TbYAg2Se4 [Cmm2] by r²SCAN (remark: 4f levels left out) → energy above hull 0.0 meV/atom, density 6.56 g/cm³
monoclinic Cs₂CrVBr₆ (cesium chromium vanadium bromide) [No. 12] by r2SCAN+U+rVV10 → energy above hull 2 meV/atom, density 4.51 g/cm³
Rb2HgSiTe4 [I-42m] by r2SCAN+rVV10 → energy above hull 0.0 meV/atom, cohesive energy 2.81 eV/atom, density 5.46 g/cm³, formation energy with spin-orbit coupling -0.658 eV/atom
rhombohedral TlBi₂NbO₆ (thallium bismuth niobium oxide) [No. 146] by r²SCAN → energy above hull 77 meV/atom, cohesive energy 4.75 eV/atom, density 7.75 g/cm³, formation energy with spin-orbit coupling -1.632 eV/atom
orthorhombic BiSc₂IrO₈ (bismuth scandium iridium oxide) [No. 65] by r²SCAN → energy above hull 0.0 meV/atom, cohesive energy 5.48 eV/atom, density 7.01 g/cm³, formation energy with spin-orbit coupling -2.100 eV/atom
orthorhombic AcPuO₅ (actinium plutonium oxide) [No. 71] by r2SCAN+U → energy above hull 92 meV/atom, density 7.32 g/cm³
alpha-formamidinium tin iodide [No. 38] by r²SCAN → energy above hull 58 meV/atom, cohesive energy 3.35 eV/atom, density 3.51 g/cm³, formation energy with spin-orbit coupling -0.353 eV/atom
monoclinic NaCeVO₅ (sodium cerium vanadium oxide) [No. 15] by r²SCAN → energy above hull 66 meV/atom, cohesive energy 5.88 eV/atom, density 3.96 g/cm³
tetragonal ZnCrAsO₆ [No. 102] by r2SCAN+U → energy above hull 147 meV/atom, density 5.56 g/cm³
trigonal Ac₂TeS₂ [No. 164] by r2SCAN+rVV10 → energy above hull 0.0 meV/atom, cohesive energy 5.65 eV/atom, density 6.48 g/cm³, formation energy with spin-orbit coupling -2.372 eV/atom
RbAgUTe3 [Cmcm] by r2SCAN+rVV10 → energy above hull 0.0 meV/atom, cohesive energy 3.87 eV/atom, density 6.65 g/cm³, formation energy with spin-orbit coupling -0.951 eV/atom
CsAgBe2Cl6 [C2/c] by r2SCAN+rVV10 → energy above hull 87 meV/atom, cohesive energy 3.55 eV/atom, density 2.86 g/cm³
orthorhombic Cs₂Mn₃S₄ (cesium manganese sulfide) [No. 21] by r2SCAN+rVV10 → energy above hull 12 meV/atom, cohesive energy 4.02 eV/atom, density 4.03 g/cm³; vs expt.: Cs2Mn3S4 (orthorhombic, Ibam): density 3.83 g/cm³ (single crystal, pycnometry)
tetragonal K₂LiSbO₄ [No. 82] by r²SCAN → energy above hull 41 meV/atom, cohesive energy 3.94 eV/atom, density 3.47 g/cm³, formation energy with spin-orbit coupling -1.790 eV/atom
MgAl2O4 [R3m] by r²SCAN → energy above hull 48 meV/atom, cohesive energy 6.10 eV/atom, density 3.60 g/cm³; vs expt.: MgAl2O4 (Fd-3m): cohesive energy 6.101 eV per atom, density 3.582 g/cm³ (298 K)
orthorhombic CsK₂InP₂ (cesium potassium indium phosphide) [No. 72] by r2SCAN+rVV10 → energy above hull 54 meV/atom, cohesive energy 2.56 eV/atom, density 3.18 g/cm³